Task: estimate the r2SCAN+rVV10 result for CsRbTlAsTe3 (space group P213) (temperature: 300).
Answer: κ_L along c at 300 K (r2SCAN-BTE) 0.22 W/m·K

Task: estimate the HSE06 result for SrLiSb (space group P63/mmc) (remark: without LO-TO splitting).
Answer: ω_max(Γ) 368 cm⁻¹

Task: estimate the r2SCAN+rVV10 result for SrSbTe2F (space group P4/nmm).
Answer: Te 5p orbital occupancy per atom 4.6, VBM-referenced center of mass of the occupied Te 5p partial DOS -2.22 eV, F 2p orbital occupancy per atom 5.8 and VBM-referenced center of mass of the occupied F 2p partial DOS -5.89 eV

Task: estimate the r²SCAN result for SrCaCu2Zn2 (space group P-3m1).
Answer: size of the Ca NMR quadrupolar coupling C_Q 0.823 MHz, highest zero-field quadrupole resonance frequency of the Ca nuclei 0.176 MHz, V_zz at the Cu nucleus 3.23 ×10²¹ V/m², η_Q(Cu) 0.00, size of the Cu NMR quadrupolar coupling C_Q 17.2 MHz and highest zero-field quadrupole resonance frequency of the Cu nuclei 8.59 MHz

Task: estimate the r²SCAN result for CuInSn4 (space group C2/c).
Answer: mean Cu Bader volume 14.5 Å³, mean In Bader volume 25.9 Å³ and mean Sn Bader volume 27.1 Å³

Q: What does r2SCAN with HSE06 band edges give for Zn vacancy in CdZn4Se5 (space group R3m) (site 3a at 0 0 0.4, in the growth that favours it most) (remark: further charges may be stable)?
A: The E_form at the VBM (q = +2) is 2.07 eV, the E_form at the VBM (q = -1) is 2.07 eV and the E_form at the VBM (q = -2) is 2.82 eV.

Q: What does HSEsol give for Ge2NiCl6 (space group P-3)?
A: The net magnetic moment μ is 0.22 Bohr magnetons per atom.

Task: estimate the HSE06 + SOC result for electron carriers in RbLu(SO4)2 (space group P2/c).
Answer: Seebeck coefficient (1e+18 cm⁻³ doping, 900 K) -545 uV/K, Seebeck coefficient (1e+19 cm⁻³ doping, 900 K) -348 uV/K, Seebeck coefficient (1e+20 cm⁻³ doping, 900 K) -159 uV/K and Seebeck coefficient (1e+21 cm⁻³ doping, 900 K) -48 uV/K

Q: What does r2SCAN+U give for ScVSbO6 (space group C2/c)?
A: The phonon contribution to the Helmholtz free energy (T = 50 K) is 73 meV atom⁻¹, the phonon contribution to the Helmholtz free energy (T = 100 K) is 72 meV atom⁻¹, the phonon contribution to the Helmholtz free energy (T = 200 K) is 66 meV atom⁻¹, the phonon contribution to the Helmholtz free energy (T = 298 K) is 52 meV atom⁻¹, the phonon contribution to the Helmholtz free energy (T = 600 K) is -23 meV atom⁻¹ and the phonon contribution to the Helmholtz free energy (T = 1000 K) is -178 meV atom⁻¹.

Q: What does r2SCAN+rVV10 give for MnZrTe4 (space group P2/m)?
A: The ω_p is 2.92 eV, the root-mean-square Fermi velocity is 4.48 ×10⁵ m/s, the ρλ is 28.5 ×10⁻¹⁶ Ω m², the minimum plasma frequency is 2.31 eV, the ω_p,max is 3.30 eV and the figure of merit ρλ along the optimal transport axis is 21.6 ×10⁻¹⁶ Ω m².

Q: What does r2SCAN+rVV10 give for amorphous Si0.71La0.18B0.11O1.19N0.44 (remark: a learned potential made the glass)?
A: The phonon heat capacity C_v(100 K) in the harmonic approximation is 0.207 kJ/(kg K), the phonon heat capacity C_v(150 K) in the harmonic approximation is 0.320 kJ/(kg K), the phonon heat capacity C_v(200 K) in the harmonic approximation is 0.415 kJ/(kg K), the phonon heat capacity C_v(250 K) in the harmonic approximation is 0.496 kJ/(kg K), the phonon heat capacity C_v(300 K) in the harmonic approximation is 0.563 kJ/(kg K) and the phonon heat capacity C_v(400 K) in the harmonic approximation is 0.664 kJ/(kg K).

Q: What does HSE06 give for Ag2CuPtO4 (space group P2/m)?
A: The maximum absolute site-projected moment within Cu spheres is 0.69 μB.

Q: What does r²SCAN give for GdWO4Cl (space group C2/m)?
A: The linear pressure coefficient of E_g is 4.2 meV/GPa, the calculated bandgap volume deformation potential α_V is -0.31 eV, the relative change in magnetic moment per unit volumetric strain, (dM/M)/(dV/V) is 0.01 and the bulk modulus of elasticity is 73.8 GPa.

Task: estimate the r²SCAN result for Ti2TaZn6 (space group P6/mmm).
Answer: Ti-3d N(E_F) per eV per Ti atom 1.52, Ta-5d N(E_F) per eV per Ta atom 0.84 and Zn-3d N(E_F) per eV per Zn atom 0.020

Task: estimate the r²SCAN result for AgCuAl2 (space group R3m).
Answer: lattice parameter a 8.554 Å and c-axis length 25.72 Å

Q: What does HSE06 give for ZnAmCl4 (space group I41/a)?
A: The calculated lowest direct bandgap is 2.53 eV and the calculated band gap including spin-orbit coupling is 1.84 eV.